Simulation summary

Q: What does HSE06 + spin-orbit coupling give for n-type conduction in GeNa2Zn [No. 63]?
A: The highest power factor normalised by the relaxation time at 300 K is 8.1 ×10¹⁰ W/(m K² s), the highest power factor normalised by the relaxation time at 600 K is 27 ×10¹⁰ W/(m K² s) and the highest power factor normalised by the relaxation time at 900 K is 46 ×10¹⁰ W/(m K² s).

Q: What does HSE06 + spin-orbit coupling give for n-type conduction in SeTe3Zn4 [No. 215]?
A: The highest power factor normalised by the relaxation time at 300 K is 2.9 ×10¹⁰ W/(m K² s), the highest power factor normalised by the relaxation time at 600 K is 8.7 ×10¹⁰ W/(m K² s) and the highest power factor normalised by the relaxation time at 900 K is 16 ×10¹⁰ W/(m K² s).

Q: What does r2SCAN + spin-orbit coupling give for n-type conduction in Ca2GeS3 [No. 71]?
A: The highest power factor normalised by the relaxation time at 300 K is 25 ×10¹⁰ W/(m K² s), the highest power factor normalised by the relaxation time at 600 K is 60 ×10¹⁰ W/(m K² s) and the highest power factor normalised by the relaxation time at 900 K is 100 ×10¹⁰ W/(m K² s).

Task: estimate the r2SCAN + spin-orbit coupling result for n-type conduction in AgCuGa2Se4 [No. 82] (remark: The undoped crystal's own electrons and holes change the coefficient by 10 μV/K or more up to 10¹⁸ per cm³ at 900 K, and the second set's often at heavier doping and lower temperature too. Those values hang on the gap, and on giving electrons and holes the same relaxation time. r2SCAN usually makes a gap too narrow. HSE06 gives these bands a gap of 1.28 eV).
Answer: highest power factor normalised by the relaxation time at 300 K 1.1 ×10¹⁰ W/(m K² s), highest power factor normalised by the relaxation time at 600 K 3.0 ×10¹⁰ W/(m K² s) and highest power factor normalised by the relaxation time at 900 K 5.5 ×10¹⁰ W/(m K² s)

Task: estimate the r2SCAN + spin-orbit coupling result for n-type conduction in Ga2In6O8Pd [No. 225].
Answer: (PF/τ)_max (900 K, abs(S) ≥ 100 μV/K) 9.1 ×10¹⁰ W/(m K² s)

Task: estimate the HSE06 + spin-orbit coupling result for valence-band holes in AlBiBr6 [No. 2].
Answer: highest power factor normalised by the relaxation time at 300 K 5.3 ×10¹⁰ W/(m K² s) and highest power factor normalised by the relaxation time at 600 K 6.0 ×10¹⁰ W/(m K² s)

Task: estimate the HSE06 + spin-orbit coupling result for valence-band holes in C4OsSc3 [No. 12].
Answer: highest power factor normalised by the relaxation time at 300 K 4.0 ×10¹⁰ W/(m K² s), highest power factor normalised by the relaxation time at 600 K 10 ×10¹⁰ W/(m K² s) and highest power factor normalised by the relaxation time at 900 K 15 ×10¹⁰ W/(m K² s)

Task: estimate the r2SCAN + spin-orbit coupling result for n-type conduction in orthorhombic osmium diboride (remark: The undoped crystal's own electrons and holes change the coefficient by 10 μV/K or more up to 10²¹ per cm³ at 300 K, up to 10²¹ at 600 K and up to 10²¹ at 900 K, and the second set's often at heavier doping and lower temperature too. Those values hang on the overlap, and on giving electrons and holes the same relaxation time. r2SCAN can close a real gap. HSE06 gives these bands no gap).
Answer: highest power factor normalised by the relaxation time at 300 K 0.28 ×10¹⁰ W/(m K² s), highest power factor normalised by the relaxation time at 600 K 1.0 ×10¹⁰ W/(m K² s) and highest power factor normalised by the relaxation time at 900 K 1.9 ×10¹⁰ W/(m K² s)

Q: What does r2SCAN + spin-orbit coupling give for valence-band holes in potassium hexahydro-closo-hexaborate [No. 225] (remark: The holes are so heavy that they may hop rather than move in bands, which the calculation assumes)?
A: The highest power factor normalised by the relaxation time at 300 K is 23 ×10¹⁰ W/(m K² s), the highest power factor normalised by the relaxation time at 600 K is 25 ×10¹⁰ W/(m K² s) and the highest power factor normalised by the relaxation time at 900 K is 22 ×10¹⁰ W/(m K² s).

Task: estimate the r2SCAN + spin-orbit coupling result for valence-band holes in N2WZn [No. 186] (remark: The undoped crystal's own electrons and holes change the coefficient by 10 μV/K or more up to 10¹⁹ per cm³ at 300 K, up to 10²⁰ at 600 K and up to 10²⁰ at 900 K, and the second set's often at heavier doping and lower temperature too. Those values, of which some even have their sign reversed, hang on the overlap, and on giving electrons and holes the same relaxation time. r2SCAN can close a real gap. HSE06 gives these bands a gap of 0.35 eV).
Answer: highest power factor normalised by the relaxation time at 900 K 12 ×10¹⁰ W/(m K² s)

Task: estimate the r2SCAN + spin-orbit coupling result for valence-band holes in As3SbSi2Zn2 [No. 5] (remark: The undoped crystal's own electrons and holes change the coefficient by 10 μV/K or more up to 10¹⁸ per cm³ at 900 K, and the second set's often at heavier doping and lower temperature too. Those values hang on the gap, and on giving electrons and holes the same relaxation time. r2SCAN usually makes a gap too narrow. HSE06 gives these bands a gap of 1.29 eV).
Answer: (PF/τ)_max (300 K, abs(S) ≥ 100 μV/K) 6.4 ×10¹⁰ W/(m K² s) and (PF/τ)_max (600 K, abs(S) ≥ 100 μV/K) 28 ×10¹⁰ W/(m K² s)

Task: estimate the r2SCAN + spin-orbit coupling result for n-type conduction in BaHgSn [No. 194] (remark: The undoped crystal's own electrons and holes change the coefficient by 10 μV/K or more up to 10²⁰ per cm³ at 300 K, up to 10²⁰ at 600 K and up to 10²¹ at 900 K, and the second set's often at heavier doping and lower temperature too. Those values hang on the overlap, and on giving electrons and holes the same relaxation time. r2SCAN can close a real gap).
Answer: highest power factor normalised by the relaxation time at 300 K 15 ×10¹⁰ W/(m K² s), highest power factor normalised by the relaxation time at 600 K 43 ×10¹⁰ W/(m K² s) and highest power factor normalised by the relaxation time at 900 K 64 ×10¹⁰ W/(m K² s)

Q: What does r2SCAN + spin-orbit coupling give for n-type conduction in C5H8LiNO4 [No. 1] (remark: The electrons are so heavy that they may hop rather than move in bands, which the calculation assumes)?
A: The highest power factor normalised by the relaxation time at 300 K is 5.4 ×10¹⁰ W/(m K² s), the highest power factor normalised by the relaxation time at 600 K is 6.1 ×10¹⁰ W/(m K² s) and the highest power factor normalised by the relaxation time at 900 K is 6.0 ×10¹⁰ W/(m K² s).

Q: What does r2SCAN + spin-orbit coupling give for n-type conduction in Ga2HgSe2 [No. 166]?
A: The (PF/τ)_max (300 K, abs(S) ≥ 100 μV/K) is 11 ×10¹⁰ W/(m K² s) and the (PF/τ)_max (600 K, abs(S) ≥ 100 μV/K) is 36 ×10¹⁰ W/(m K² s).

Task: estimate the r2SCAN + spin-orbit coupling result for n-type conduction in As2K4Zn [No. 166].
Answer: highest power factor normalised by the relaxation time at 300 K 2.1 ×10¹⁰ W/(m K² s), highest power factor normalised by the relaxation time at 600 K 5.9 ×10¹⁰ W/(m K² s) and highest power factor normalised by the relaxation time at 900 K 11 ×10¹⁰ W/(m K² s)

Q: What does HSE06 + spin-orbit coupling give for n-type conduction in beta-BBO (BBO)?
A: The highest power factor normalised by the relaxation time at 300 K is 3.1 ×10¹⁰ W/(m K² s), the highest power factor normalised by the relaxation time at 600 K is 8.5 ×10¹⁰ W/(m K² s) and the highest power factor normalised by the relaxation time at 900 K is 15 ×10¹⁰ W/(m K² s).

Task: estimate the r2SCAN + spin-orbit coupling result for valence-band holes in Bi2Li3Y [No. 164] (remark: The undoped crystal's own electrons and holes change the coefficient by 10 μV/K or more up to 10²⁰ per cm³ at 300 K, up to 10²⁰ at 600 K and up to 10²⁰ at 900 K, and the second set's often at heavier doping and lower temperature too. Those values, of which some even have their sign reversed, hang on the overlap, and on giving electrons and holes the same relaxation time. r2SCAN can close a real gap. HSE06 gives these bands no gap).
Answer: highest power factor normalised by the relaxation time at 300 K 1.9 ×10¹⁰ W/(m K² s), highest power factor normalised by the relaxation time at 600 K 7.2 ×10¹⁰ W/(m K² s) and highest power factor normalised by the relaxation time at 900 K 14 ×10¹⁰ W/(m K² s)

Task: estimate the r2SCAN + spin-orbit coupling result for n-type conduction in CdPSb [No. 5] (remark: The undoped crystal's own electrons and holes change the coefficient by 10 μV/K or more up to 10¹⁸ per cm³ at 600 K and up to 10¹⁹ at 900 K, and the second set's often at heavier doping and lower temperature too. Those values hang on the gap, and on giving electrons and holes the same relaxation time. r2SCAN usually makes a gap too narrow. HSE06 gives these bands a gap of 0.69 eV).
Answer: highest power factor normalised by the relaxation time at 300 K 4.4 ×10¹⁰ W/(m K² s), highest power factor normalised by the relaxation time at 600 K 15 ×10¹⁰ W/(m K² s) and highest power factor normalised by the relaxation time at 900 K 30 ×10¹⁰ W/(m K² s)

Task: estimate the r2SCAN + spin-orbit coupling result for n-type conduction in calcium zinc oxysulfide [No. 186].
Answer: highest power factor normalised by the relaxation time at 300 K 2.2 ×10¹⁰ W/(m K² s), highest power factor normalised by the relaxation time at 600 K 6.0 ×10¹⁰ W/(m K² s) and highest power factor normalised by the relaxation time at 900 K 11 ×10¹⁰ W/(m K² s)

Task: estimate the r2SCAN + spin-orbit coupling result for n-type conduction in LiMgPdSn-type AlCoFeTi (remark: The undoped crystal's own electrons and holes change the coefficient by 10 μV/K or more up to 10¹⁹ per cm³ at 600 K and up to 10²⁰ at 900 K, and the second set's often at heavier doping and lower temperature too. Those values, of which some even have their sign reversed, hang on the gap, and on giving electrons and holes the same relaxation time. HSE06 gives these bands a gap of 1.43 eV).
Answer: highest power factor normalised by the relaxation time at 300 K 46 ×10¹⁰ W/(m K² s), highest power factor normalised by the relaxation time at 600 K 88 ×10¹⁰ W/(m K² s) and highest power factor normalised by the relaxation time at 900 K 110 ×10¹⁰ W/(m K² s)

Task: estimate the r2SCAN + spin-orbit coupling result for n-type conduction in Ca2Ga2S3Se2 [No. 164].
Answer: highest power factor normalised by the relaxation time at 300 K 2.4 ×10¹⁰ W/(m K² s), highest power factor normalised by the relaxation time at 600 K 5.9 ×10¹⁰ W/(m K² s) and highest power factor normalised by the relaxation time at 900 K 9.2 ×10¹⁰ W/(m K² s)

Task: estimate the r2SCAN + spin-orbit coupling result for electrons in ThZr2F12 [C2/m].
Answer: highest power factor normalised by the relaxation time at 300 K 4.5 ×10¹⁰ W/(m K² s), highest power factor normalised by the relaxation time at 600 K 5.0 ×10¹⁰ W/(m K² s) and highest power factor normalised by the relaxation time at 900 K 4.6 ×10¹⁰ W/(m K² s)

Task: estimate the HSE06 + spin-orbit coupling result for n-type conduction in As2BaCa [No. 187].
Answer: (PF/τ)_max (600 K, abs(S) ≥ 100 μV/K) 12 ×10¹⁰ W/(m K² s) and (PF/τ)_max (900 K, abs(S) ≥ 100 μV/K) 26 ×10¹⁰ W/(m K² s)

Q: What does HSE06 + spin-orbit coupling give for valence-band holes in I2PdTe [No. 2]?
A: The highest power factor normalised by the relaxation time at 600 K is 25 ×10¹⁰ W/(m K² s) and the highest power factor normalised by the relaxation time at 900 K is 39 ×10¹⁰ W/(m K² s).

Q: What does r2SCAN + spin-orbit coupling give for valence-band holes in indium bismuthide [No. 129] (remark: The undoped crystal's own electrons and holes change the coefficient by 10 μV/K or more up to 10²⁰ per cm³ at 300 K, up to 10²¹ at 600 K and up to 10²¹ at 900 K, and the second set's often at heavier doping and lower temperature too. Those values hang on the overlap, and on giving electrons and holes the same relaxation time. r2SCAN can close a real gap. HSE06 gives these bands no gap)?
A: The highest power factor normalised by the relaxation time at 300 K is 8.6 ×10¹⁰ W/(m K² s), the highest power factor normalised by the relaxation time at 600 K is 29 ×10¹⁰ W/(m K² s) and the highest power factor normalised by the relaxation time at 900 K is 53 ×10¹⁰ W/(m K² s).

Q: What does r2SCAN + spin-orbit coupling give for n-type conduction in Mg3Te4Zn [No. 215]?
A: The highest power factor normalised by the relaxation time at 300 K is 3.7 ×10¹⁰ W/(m K² s), the highest power factor normalised by the relaxation time at 600 K is 9.9 ×10¹⁰ W/(m K² s) and the highest power factor normalised by the relaxation time at 900 K is 22 ×10¹⁰ W/(m K² s).

Task: estimate the r2SCAN + spin-orbit coupling result for n-type conduction in CaO4Sn2 [No. 74].
Answer: highest power factor normalised by the relaxation time at 300 K 12 ×10¹⁰ W/(m K² s), highest power factor normalised by the relaxation time at 600 K 31 ×10¹⁰ W/(m K² s) and highest power factor normalised by the relaxation time at 900 K 47 ×10¹⁰ W/(m K² s)

Task: estimate the HSE06 + spin-orbit coupling result for n-type conduction in F7PSn [No. 1].
Answer: highest power factor normalised by the relaxation time at 300 K 6.5 ×10¹⁰ W/(m K² s), highest power factor normalised by the relaxation time at 600 K 15 ×10¹⁰ W/(m K² s) and highest power factor normalised by the relaxation time at 900 K 20 ×10¹⁰ W/(m K² s)

Q: What does HSE06 + spin-orbit coupling give for valence-band holes in O5Sc2Se [No. 14] (remark: The holes are so heavy that they may hop rather than move in bands, which the calculation assumes)?
A: The highest power factor normalised by the relaxation time at 300 K is 6.6 ×10¹⁰ W/(m K² s), the highest power factor normalised by the relaxation time at 600 K is 12 ×10¹⁰ W/(m K² s) and the highest power factor normalised by the relaxation time at 900 K is 13 ×10¹⁰ W/(m K² s).

Q: What does r2SCAN + spin-orbit coupling give for n-type conduction in BrH2O6RbSe2Zn [No. 13]?
A: The highest power factor normalised by the relaxation time at 300 K is 5.4 ×10¹⁰ W/(m K² s) and the highest power factor normalised by the relaxation time at 600 K is 13 ×10¹⁰ W/(m K² s).

Q: What does HSE06 + spin-orbit coupling give for n-type conduction in Ba3Hf2O7 [No. 139]?
A: The highest power factor normalised by the relaxation time at 300 K is 11 ×10¹⁰ W/(m K² s), the highest power factor normalised by the relaxation time at 600 K is 29 ×10¹⁰ W/(m K² s) and the highest power factor normalised by the relaxation time at 900 K is 48 ×10¹⁰ W/(m K² s).

Q: What does r2SCAN + spin-orbit coupling give for valence-band holes in scandium(III) sulfide [No. 12]?
A: The (PF/τ)_max (300 K, abs(S) ≥ 100 μV/K) is 7.6 ×10¹⁰ W/(m K² s).